First-principles data

Task: estimate the DFT-r2SCAN result for Co2TiGa (No. 123).
Answer: density of states at the Fermi level 0.27 per eV per atom

Task: estimate the DFT-r2SCAN result for LaSc2Zn9 (R-3m).
Answer: density of states at the Fermi level 0.62 per eV per atom

Task: estimate the DFT-r2SCAN result for Ti3Zn2Ga (No. 65).
Answer: density of states at the Fermi level 0.43 per eV per atom

Task: estimate the DFT-r2SCAN result for MgSc2TaN4 (No. 10).
Answer: density of states at the Fermi level 0.15 per eV per atom

Q: What does DFT-r2SCAN give for La2Mg3Co2 (No. 12)?
A: The density of states at the Fermi level is 0.53 per eV per atom.

Q: What does r2SCAN+rVV10 give for Y2SnSe (No. 166)?
A: The density of states at the Fermi level is 0.24 per eV per atom.

Task: estimate the r2SCAN+U result for Ca3YV4O12 (No. 6).
Answer: density of states at the Fermi level 0.094 per eV per atom

Q: What does DFT-r2SCAN give for TiCu (P4mm)?
A: The density of states at the Fermi level is 0.62 per eV per atom.